Simulation summary

crystal; symmetry; system; method; remark; result
MnVO4; Cm; -; r²SCAN+U; -; separation of the two highest valence bands in the VBM spin channel 0.00 eV
MgSnN₂ (magnesium tin nitride); I4̄2d; Mg antisite on the Sn site; r²SCAN with HSE06 band edges; further charges may be stable; "trap level E_t − E_v (-1/-2) 1.41 eV; trap depth E_c − E_t (-1/-2) 0.77 eV"
Cd₅Te₄Se; P3m1; p-type carriers; HSE06+SOC; -; "absolute Seebeck coefficient S(T = 300 K) at doping level N = 1e+18 cm⁻³ 328 μV K⁻¹; absolute Seebeck coefficient S(T = 300 K) at doping level N = 1e+19 cm⁻³ 145 μV K⁻¹; absolute Seebeck coefficient S(T = 300 K) at doping level N = 1e+20 cm⁻³ 71 μV K⁻¹; absolute Seebeck coefficient S(T = 300 K) at doping level N = 1e+21 cm⁻³ 29 μV K⁻¹"
Ti₄V₂Ga₃C₃ (titanium vanadium gallium carbide); C2/c; -; r2SCAN; -; "average Bader volume per Ti atom 9.5 Å^3; average Bader volume per V atom 9.8 Å^3; average Bader volume per Ga atom 20.3 Å^3; average Bader volume per C atom 12.1 Å^3"
intermetallic NbFeIrAl; F4̄3m; -; r2SCAN; -; E_f -0.6 eV atom⁻¹
InZnGeAs₃; Cm; (112) slab; r²SCAN+rVV10; -; surface energy σ 0.8 J/m2
Sr3YFe2O8; Cm; -; r²SCAN+U; -; "depth of the other spin channel's band edge below the valence band maximum 0.75 eV; spin splitting between the conduction band edges 0.74 eV"
intermetallic LaPdPt₂; R3̄m; -; r2SCAN; -; E_f -1.0 eV atom⁻¹
Sc2TaCo2; Immm; -; r2SCAN; -; theoretical band gap with SOC 0.00 eV
Sr₂CaBiO₆ (strontium calcium bismuth oxide); P2₁/c; -; r2SCAN; -; net spin moment with SOC 1.00 μB per formula unit
Zn₂HgMgSe₂S₂; Cm; -; PBEsol; -; theoretical E_g 0.9 eV
Mg₄CdS₂Se₃; R3m; -; PBEsol; -; bulk modulus K 52 GPa